Within DFT (r2SCAN), PtCu2Au6 (C2/m) is found to have a unit cell volume of 287.3 Å³ and a number of formula units Z of 2. Within PBE+U, Y$_{2}$CoTiO$_{6}$ (yttrium cobalt titanium oxide) (P2$_{1}$/c, no. 14) is found to have a volume of the conventional unit cell of 231.8 Å³ and a number of atoms in the cell of 20. Gd$_{4}$Cr$_{4}$SiO$_{20}$ (I4$_{1}$/a, no. 88) was studied in DFT (r2SCAN), where its cell volume equals 1440 Å³ and its number of formula units Z equals 4. Within DFT (r2SCAN), RbCaSbI$_{6}$ (P312, no. 149) is found to have a unit cell volume (9 atoms) of 438.0 Å³. Within DFT (r2SCAN), NaTl-type LiAl is found to have a unit cell volume of 255.4 Å³, a number of formula units Z of 8 and a volume per atom of 15.96 Å³. MgZnO$_{2}$ (magnesium zinc oxide) (Pmn2$_{1}$, no. 31) was studied in revPBE+D3(BJ), where its volume of the conventional unit cell equals 191.7 Å³ and its number of formula units Z equals 4. Within PET-OMAD-S (machine-learned potential), Hg2PbSn (Cmmm) (remark: doubtful: it relaxed to a cell whose proportions differ from the given one's by over 8%) is found to have a cell volume V (8 atoms) of 208.1 Å³. Ba$_{2}$TeSe$_{2}$ (I4/mmm, no. 139) was studied in SG4, where its volume of the unit cell equals 328.0 Å³ and its number of formula units Z equals 2. W$_{2}$V$_{2}$CN$_{3}$ (Cmmm, no. 65) was studied in PET-OMat-S (machine-learned potential), where its volume of the conventional unit cell (16 atoms) equals 155.9 Å³. Within DFT (LDA), PtPdNi$_{2}$Si$_{2}$ (platinum palladium nickel silicide) (P4mm, no. 99) is found to have a volume of the conventional unit cell (6 atoms) of 73.49 Å³. Within SevenNet-0 (machine-learned potential), Ti$_{4}$Fe$_{5}$CoGa$_{2}$ intermetallic (Amm2, no. 38) is found to have a unit cell volume (24 atoms) of 316.0 Å³. Within PET-OMat-S (machine-learned potential), V2Co (Fmmm) (remark: doubtful: it relaxed to a cell whose proportions differ from the given one's by over 8%) is found to have a volume of the unit cell of 148.0 Å³ and a number of formula units Z of 4. CdIn$_{2}$SiN$_{4}$ (I-42m, no. 121) was studied in DFT (PBEsol), where its volume of the conventional unit cell (16 atoms) equals 216.1 Å³. Within DFT (r2SCAN), CrBe$_{8}$Si$_{7}$As$_{12}$P$_{4}$ (P1, no. 1) is found to have a cell volume V (32 atoms) of 590.1 Å³. Mg$_{3}$MoO$_{6}$ (magnesium molybdenum oxide) (R3, no. 146) was studied in DFT (r2SCAN), where its unit cell volume (hexagonal axes, 30 atoms) equals 314.1 Å³ and its volume per atom equals 10.47 Å³. Within PET-OMat-S (machine-learned potential), ordered InP$_{0.5}$Sb$_{0.5}$ (R3m, no. 160) is found to have a unit-cell volume (hexagonal axes) of 751.9 Å³ and a number of atoms in the cell of 24. Within DFT (LDA), ScZn$_{4}$ intermetallic (I4/mmm, no. 139) is found to have a conventional cell volume of 146.6 Å³, a number of atoms in the cell of 10 and a volume per atom of 14.66 Å³. Within DFT (PBE), In$_{2}$YAlN$_{4}$ (indium yttrium aluminum nitride) (Pm, no. 6) is found to have a unit cell volume (8 atoms) of 120.2 Å³. Within DFT (r2SCAN), Al8Ga (I4/mmm) is found to have a cell volume (Z = 2) of 287.2 Å³. HfSeH$_{2}$ (R3m, no. 160) was studied in vdW-DF2, where its volume of the unit cell (hexagonal axes) equals 156.1 Å³, its number of atoms in the cell equals 12 and its volume per atom equals 13.01 Å³. Within CHGNet 0.3.0 (machine-learned potential), SrCoNi$_{3}$O$_{8}$ (strontium cobalt nickel oxide) (R-3m, no. 166) is found to have a unit cell volume (hexagonal axes, Z = 3) of 490.5 Å³ and a volume per atom of 12.58 Å³. MgSn5 (Cmmm) was studied in BEEF-vdW, where its volume of the unit cell (12 atoms) equals 329.7 Å³. ordered SrHf$_{0.5}$Ti$_{0.5}$O$_{3}$ (P4/mbm, no. 127) was studied in DFT (r2SCAN), where its volume of the conventional unit cell equals 255.2 Å³ and its number of atoms in the cell equals 20. Li$_{2}$Cu$_{2}$WS$_{4}$ (lithium copper tungsten sulfide) (I-42m, no. 121) was studied in PET-OMat-S (machine-learned potential), where its unit cell volume equals 331.7 Å³, its number of formula units Z equals 2 and its volume per atom equals 18.43 Å³.